DFT results

compound & space group & system & observed & method & remark & result \\
\hline
monoclinic SrO2 (strontium peroxide) & C2/c & sulfur atom occupying an oxygen lattice site (S(O)) & - & r2SCAN with HSE06 band edges & further charges may be stable & (+/0) CTL above the VBM 1.66 eV; (+/0) CTL below the CBM 3.52 eV \\
tetragonal ZrTaSb & I4/mmm & - & - & r²SCAN & - & incompressibility 141 GPa \\
high-temperature hexagonal BaAl2O4(0001)/hexagonal MoTe2(0001) & - & - & - & r2SCAN+rVV10 & - & work of separation 0.37 J/m2; minimum interfacial distance 3.14 Å; potential step due to the interface dipole 0.37 eV \\
Cs3AgF6 & I4/mmm & - & - & r²SCAN & - & formation energy from the elements -2.30 eV/atom \\
orthorhombic Li4Zn(NH2)6 & C2221 & - & - & r²SCAN & - & stiffness matrix element C11 37.8 GPa; stiffness matrix element C12 11.0 GPa; stiffness matrix element C13 9.9 GPa; stiffness matrix element C22 61.8 GPa; stiffness matrix element C23 12.1 GPa; stiffness matrix element C33 40.0 GPa \\
ErOF & R-3m & electrons & - & r2SCAN + spin-orbit coupling & - & Seebeck coefficient α for a doping density of 1e+18/cm³ at 900 K -760 μV/K; Seebeck coefficient α for a doping density of 1e+19/cm³ at 900 K -561 μV/K; Seebeck coefficient α for a doping density of 1e+20/cm³ at 900 K -363 μV/K; Seebeck coefficient α for a doping density of 1e+21/cm³ at 900 K -166 μV/K \\
tetragonal FeCo4Al3 (110) surface & P4/mmm & 10.0 Å film & - & GGA-PBEsol & - & density of electronic states g(E) within roughly 0.2 eV on either side of the Fermi level 0.595 states/eV per atom; spin polarisation near the Fermi level -12.86 %; max. atomic spin moment ms 2.850 μ_B \\
monoclinic Na3Li(CO3)2 & C2/m & - & - & r2SCAN + spin-orbit coupling & - & spin splitting of the valence band 0.00 meV; valence-band spin-splitting coefficient α 0.00 eV Å; magnitude of the conduction-band spin splitting 0.00 meV; spin-splitting coefficient α for conduction electrons 0.00 eV Å \\
monoclinic ZrO2(110) covered by tetragonal Ba2HfS4(101) & - & - & - & r2SCAN+rVV10 with HSE06 band edges & - & band offset VBM(Ba2HfS4) − VBM(ZrO2) 1.96 eV; band offset CBM(Ba2HfS4) − CBM(ZrO2) -1.62 eV \\
KLi2BO3 & Pnma & - & - & HSE & - & theoretical lowest direct bandgap 5.97 eV; theoretical SOC-corrected band gap 5.97 eV \\
alpha-tungsten monoboride & I41/amd & - & formation enthalpy -0.343 eV/atom (tetragonal, 298 K) & BEEF-vdW & - & formation energy from the elements -0.37 eV/atom \\
Rb4HCl2Br & P2/m & - & - & GGA-PBEsol & - & frequency of the lowest Γ-point optical mode (negative values denote imaginary frequencies) 35.91 cm^-1 \\
monoclinic SrTeS2 & C2/c & - & - & r2SCAN+rVV10 shifted to the HSE06 gap & - & theoretical blueshift of the absorption onset from the bandgap 0.15 eV; direct absorption onset at α = 10 μm⁻¹ 1.80 eV; absorption coefficient at 589 nm from direct transitions 25 per μm; limiting efficiency of a 0.5-micrometre-thick solar cell based on the direct absorption spectrum 27.8 % \\
orthorhombic Ag3Al4 & Imm2 & - & - & r²SCAN & - & real relative permittivity (n² − k²) at 633 nm -19; ε2 at 633 nm 24 \\
trigonal Co2AlGe2 & P-3m1 & +1% biaxial strain in the (0001) plane & - & vdW-DF2 & - & average volume per atom 15.1 Å³/atom \\
rhombohedral TlBS2 & R-3m & - & - & r²SCAN & - & high-frequency dielectric constant 6.66; lattice contribution to the permittivity ε_latt 11.8; optical refractive index 2.58; birefringence 0.141; below-gap reflectance 0.195; clamped-ion polarisability 13.4 Å³ per formula unit \\